Simulation summary

Calculations on AcPuPO2 in Cmcm with DFT-r2SCAN yield an a-axis electron effective mass of 0.21 m0 and an electron m* (∥ c) of 1.2 m0.
Calculations on ReO$_3$F in P2/c with r²SCAN+rVV10 yield a heat capacity per unit mass at constant volume and 298 K of 0.355 J g⁻¹ K⁻¹.
Calculations on Cs3RbK4Cl8 in R-3m with r²SCAN+rVV10 yield a magnitude of the Rb quadrupole coupling constant of 8.67 MHz and a highest zero-field quadrupole resonance frequency of the Rb nuclei of 4.34 MHz.
Calculations on Ti$_2$Co$_3$Ge in P6$_3$/mmc with DFT-r2SCAN yield an ω$_p$ of 2.87 eV, an RMS Fermi velocity of 2.10 ×10⁵ m/s, a ρ$_0$ × λ of 13.6 ×10⁻¹⁶ Ω m², a lowest free-carrier plasma energy of 2.55 eV, an ω$_p$,max of 3.42 eV and a ρ$_{0λ}$ along the best axis of 9.90 ×10⁻¹⁶ Ω m².
With r²SCAN+rVV10 shifted to the HSE06 gap, we obtain for TlPu2Br6 in P-31m a long-wavelength limit of the optical refractive index n$_∞$ of 2.46, an electronic dielectric constant of 6.06, an index of refraction n for 589 nm light of 2.07, a static electronic birefringence of 1.232, a birefringence at a wavelength of 589 nm of 0.228 and an absorption threshold for vertical transitions at α = 1 μm⁻¹ of 0.65 eV.
Calculations on Mg$_4$MnTe$_5$ in I$\bar{4}$ with r²SCAN+rVV10 yield a total magnetic moment per atom of 0.00 Bohr magnetons per atom.
Calculations on amorphous BCNH (atomic ratio B:C:N:H = 20:27:18:35, 2.820 g/cc) with r²SCAN+rVV10 (remark: a learned potential made the glass; the glass is under strong stress; this method failed its lab check; its conductivities tend to be low) yield a κ$_{AF}$ at 600 K of 2.69 W m-1 K-1.
With DD-r²SCANH, we obtain for an antimony-on-beryllium substitution in orthorhombic BeSiN$_2$ (1 in every 8 substituted) (remark: doubtful: differences from other cells or methods may come from unequal k-meshes, smearings or other settings) a largest local spin magnetic moment μ$_{spin}$ of 0.192 Bohr magnetons.
With PET-MAD-S 1.6 (machine-learned potential), we obtain for Ga$_3$AlP$_2$As$_2$ in Pmm2 an enthalpy of formation of -0.52 eV atom⁻¹.
Calculations on C8H6F3N5O2 in P-1 with r²SCAN+rVV10 yield a distance to the convex hull of 286 meV per atom, a cohesive energy E$_c$ of 4.93 eV atom⁻¹ and a density of 1.79 g/cm³.
With DFT-r2SCAN, we obtain for La$_4$AgCu$_3$O$_4$Se$_4$ in P$\bar{4}$2m a B$_0$ of 80 GPa.
Calculations on Ba8AuBi5 in I-4 with r²SCAN+rVV10 yield a calculated direct band gap of 0.92 eV and a calculated band gap including spin-orbit coupling of 0.36 eV.
Calculations on Pmmn CuTe(001) on P21 Te2O5(100) with r²SCAN+rVV10 with HSE06 band edges (remark: this method failed a lab check: a barrier's change between two metals on one substrate) yield a Schottky barrier Φ$_n$ of 1.76 eV and a Schottky barrier Φ$_p$ of 1.57 eV.
With r²SCAN+U, we obtain for tetragonal spinel Mn$_2$TiO$_4$ (for T = 600 K) a lattice thermal conductivity κ$_L$ in the a direction of 3.6 W m-1 K-1, a κ$_{lat}$ (b axis) of 3.6 W m-1 K-1 and a lattice thermal conductivity along the c axis of 3.8 W m-1 K-1.
Calculations on amorphous gallium-cobalt (75 at.% Ga and 25 at.% Co) with DFT-r2SCAN (remark: a learned potential made the glass) yield a harmonic specific heat at 100 K of 0.246 J g⁻¹ K⁻¹, a harmonic specific heat at 150 K of 0.302 J g⁻¹ K⁻¹, a harmonic specific heat at 200 K of 0.329 J g⁻¹ K⁻¹, a harmonic specific heat at 250 K of 0.343 J g⁻¹ K⁻¹, a harmonic specific heat at 300 K of 0.352 J g⁻¹ K⁻¹ and a harmonic specific heat at 400 K of 0.360 J g⁻¹ K⁻¹.
With DD-RSH-CAM, we obtain for Mg on Ga's site in GaAl3N4 in Cm (remark: further charges may be stable) a (0/1-) charge transition level above the VBM of 1.18 eV and a (0/1-) charge transition level below the CBM of 4.47 eV.
With WC+SOC, we obtain for Cd$_4$SSe$_3$ in Pmm2 a CBM effective mass of 0.05 m0.
With HSE06 + spin-orbit coupling, we obtain for electrons in Mg5CdO6 in C2/m a thermoelectric power at 600 K and a carrier density of 1e+18 cm⁻³ of -442 μV/K, a thermoelectric power at 600 K and a carrier density of 1e+19 cm⁻³ of -249 μV/K and a thermoelectric power at 600 K and a carrier density of 1e+20 cm⁻³ of -91 μV/K.
With DFT-r2SCAN, we obtain for La$_2$Ir$_5$Zn$_5$ in Pmmm an electron occupation of the 5d subshell per lanthanum atom of 2.4, a La 5d-band center vs. E$_F$ (occupied states) of -3.00 eV, an electron occupation of the 4f subshell per lanthanum atom of 0.2, a La 4f-band center vs. E$_F$ (occupied states) of -1.95 eV, an electron occupation of the 5d subshell per iridium atom of 8.3 and an Ir 5d-band center vs. E$_F$ (occupied states) of -2.55 eV.
With DFT-r2SCAN, we obtain for Zn$_2$GaGeI$_3$ in Pmm2 an enthalpy of formation of -0.38 eV atom⁻¹.
With DFT-r2SCAN, we obtain for Ti$_3$Te$_2$Se$_2$ in C2/m a DOS at E$_F$ with SOC of 0.46 per eV per atom.
With DFT-r2SCAN, we obtain for Mg$_2$AgZn$_3$ in Fmmm an ω$_p$ of 7.06 eV, an RMS Fermi velocity of 11.6 ×10⁵ m/s, a ρ$_0$ × λ of 11.8 ×10⁻¹⁶ Ω m², a lowest free-carrier plasma energy of 6.94 eV, an ω$_p$,max of 7.12 eV and a ρ$_{0λ}$ along the best axis of 11.4 ×10⁻¹⁶ Ω m².
With r²SCAN+rVV10, we obtain for La$_4$GeSe$_3$ (100) in I4/mmm (top layer La$_4$GeSe$_3$, then La$_4$GeSe$_3$) a surface energy of 0.76 J/m^2.
With DFT-r2SCAN, we obtain for PrYCu$_2$O$_4$ in P$\bar{3}$m1 an electron effective mass for density of states calculations of 1.8 m0, an electron effective density of states (Nc) at 300 K of 6e+19 per cm³, an energy separation to the next conduction band of 0.57 eV, a valence-band hole effective mass of 3.7 m0, a hole density-of-states effective mass of 11 m0 and a N$_V$ (300 K) of 8.7e+20 per cm³.
With DD-RSH-CAM, we obtain for a sulfur vacancy defect in SrBiS$_2$F in P4/nmm (2c position, (x, y, z) = (0.25, 0.25, 0.81)) (remark: further charges may be stable; By its imaginary polar vibration the perfect crystal would distort at 0 K, and these numbers are for the undistorted form) a (2+/1+) charge transition level above the VBM of 1.17 eV, a (2+/1+) charge transition level below the CBM of 0.00 eV, a (1+/0) charge transition level above the VBM of 1.17 eV and a (1+/0) charge transition level below the CBM of 0.00 eV.
Calculations on orthorhombic MgSiN$_2$(010) on an orthorhombic Si$_2$N$_2$O(110) substrate with r²SCAN+rVV10 with HSE06 band edges yield a band offset VBM(MgSiN$_2$) − VBM(Si$_2$N$_2$O) of 1.23 eV and a band offset CBM(MgSiN$_2$) − CBM(Si$_2$N$_2$O) of 0.166 eV.
With r²SCAN + spin-orbit coupling, we obtain for mobile electrons in NdRbTe₂ in #166 a thermoelectric power at 900 K and a carrier density of 1e+18 cm⁻³ of -677 μV/K, a thermoelectric power at 900 K and a carrier density of 1e+19 cm⁻³ of -481 μV/K, a thermoelectric power at 900 K and a carrier density of 1e+20 cm⁻³ of -287 μV/K and a thermoelectric power at 900 K and a carrier density of 1e+21 cm⁻³ of -118 μV/K.
Calculations on Sc$_2$Co$_2$Zn in Immm with DFT-r2SCAN yield a modulus of elasticity in shear of 42.4 GPa, an E of 113 GPa, a Poisson's ratio of 0.33, a density of 5.82 g/cm³, a bulk modulus of 110 GPa and an A$_U$ of 0.46.
With DFT-r2SCAN, we obtain for ThSbTe in P4/nmm a resistivity ρ at 300 K of 29.2 uOhm cm.
Calculations on BaGa$_2$Se$_4$ (010) in Cccm (top layer a half-occupied layer of Ba, then Se, from the bulk band edges) with r²SCAN+rVV10 yield a surface ionization energy of 4.19 eV.
Calculations on Cu$_4$CdZnSn$_2$S$_8$ in P$\bar{4}$2m with DFT-r2SCAN yield a C11 of 97.1 GPa, a C12 of 64.6 GPa, a C13 of 62.2 GPa, a C33 of 97.5 GPa, a C44 of 38.2 GPa and a C66 of 42.5 GPa.
Calculations on InAl$_5$As$_3$P$_3$ in P3m1 with DFT-r2SCAN yield a frequency of the lowest Γ-point optical mode (negative values denote imaginary frequencies) of 40.71 1/cm, an average κ$_L$ at 300 K of 24.29 W m-1 K-1, a κ$_L$ perpendicular to c at 300 K of 31.64 W m-1 K-1 and a κ$_l$,avg (300 K, no isotope scattering) of 24.30 W m-1 K-1.